Calculated properties

Mg1 O5 Sb1 Sc1 (#14) was studied in r²SCAN+rVV10, where its total spin moment equals 0.00 μB/formula unit.